First-principles data

Crystal  Symmetry  Method  Mean Bader effective charge QB of Na [e]  Mean Bader effective charge QB of Pb [e]  Mean Bader effective charge QB of In [e]  Mean Bader effective charge QB of I [e]
sodium lead indium iodide (NaPbIn2I6)  R3  r²SCAN+rVV10  0.87  1.02  0.76  -0.57